We ran HSE06 + spin-orbit coupling on hole transport in AgZnVO4 in I-4, no. 82 (remark: The holes are so heavy that they may hop rather than move in bands, which the calculation assumes) and found that its Seebeck coefficient at 600 K (doping 1e+18 per cm³) is 871 μV/K, its Seebeck coefficient at 600 K (doping 1e+19 per cm³) is 673 μV/K, its Seebeck coefficient at 600 K (doping 1e+20 per cm³) is 474 μV/K and its Seebeck coefficient at 600 K (doping 1e+21 per cm³) is 274 μV/K. We ran HSE06 + spin-orbit coupling on electron carriers in AgRhGeS4 in Imma, no. 74 and found that its Seebeck coefficient at 600 K (doping 1e+18 per cm³) is -522 μV/K, its Seebeck coefficient at 600 K (doping 1e+19 per cm³) is -328 μV/K, its Seebeck coefficient at 600 K (doping 1e+20 per cm³) is -164 μV/K and its Seebeck coefficient at 600 K (doping 1e+21 per cm³) is -94 μV/K. When hole transport in LiH2PO4 in Pna2_1, no. 33 is calculated with r2SCAN + spin-orbit coupling (remark: The holes are so heavy that they may hop rather than move in bands, which the calculation assumes), the Seebeck coefficient at 600 K (doping 1e+18 per cm³) is 822 μV/K, the Seebeck coefficient at 600 K (doping 1e+19 per cm³) is 623 μV/K, the Seebeck coefficient at 600 K (doping 1e+20 per cm³) is 425 μV/K and the Seebeck coefficient at 600 K (doping 1e+21 per cm³) is 224 μV/K. We ran r2SCAN + spin-orbit coupling on electrons in chalcopyrite AgAlSe2 in I-42d and found that its Seebeck coefficient at 600 K (doping 1e+18 per cm³) is -355 μV/K, its Seebeck coefficient at 600 K (doping 1e+19 per cm³) is -171 μV/K and its Seebeck coefficient at 600 K (doping 1e+20 per cm³) is -53 μV/K.